Compound; Method; Remark; Result
W(110) on Ta-ended TaN(10−11) (tungsten carbide structure); r2SCAN+rVV10; -; "work of interfacial separation per unit area 5.33 J m-2; work of adhesion Wad (at most 2γ_metal) 5.33 J m-2; contact angle θ 68.7 deg; metal–substrate distance 2.24 Å"
Co(0001)/Sr-terminated SrHfO3(010); r2SCAN+rVV10; this method failed a lab check: a work of adhesion's change between two substrates; "work of interfacial separation per unit area 1.28 J m-2; work of adhesion Wad (at most 2γ_metal) 1.28 J m-2; contact angle θ 120 deg"
monoclinic La2SiO5(10-1)/cubic KF(100) interface; r2SCAN+rVV10; -; "interface separation energy 0.443 J m-2; shortest nearest-neighbour distance across the interface 2.43 Å; potential step due to the interface dipole 2.21 eV"
Fm-3m BaF2(110) on F-43m LuNiSb(110), fit 2; r2SCAN+rVV10; -; "interface separation energy 0.864 J m-2; shortest nearest-neighbour distance across the interface 2.13 Å; potential step due to the interface dipole -2.34 eV"
monoclinic ZnAs2(100)/rhombohedral SbI3(01-12) interface; r2SCAN+rVV10; -; "interface separation energy 0.53 J m-2; shortest nearest-neighbour distance across the interface 2.74 Å; potential step due to the interface dipole -0.31 eV"
P-62m Pd2Si(10-10) on Pm-3m MgAg(110); r2SCAN+rVV10; -; "interface separation energy 2.41 J m-2; shortest nearest-neighbour distance across the interface 2.49 Å; work function difference (Pd2Si minus MgAg) 0.61 eV"
cubic CsBr(110)/hexagonal CdS(11-20) interface; r2SCAN+rVV10; -; "interface separation energy 0.285 J m-2; shortest nearest-neighbour distance across the interface 2.83 Å; potential step due to the interface dipole -1.20 eV"
I-4 Cu2ZnSnSe4(001) on R-3m NaTmS2(10-14); r2SCAN+rVV10; -; "interface separation energy 0.78 J m-2; shortest nearest-neighbour distance across the interface 2.36 Å; potential step due to the interface dipole 1.19 eV"